Compound	Space group	Method	Result
NaCl-type LiBr	-	PBEsol	cell volume (8 atoms) 158.4 Å³
YAlF6	Fm-3m	LDA	cell volume 483.2 Å³; number of formula units Z 4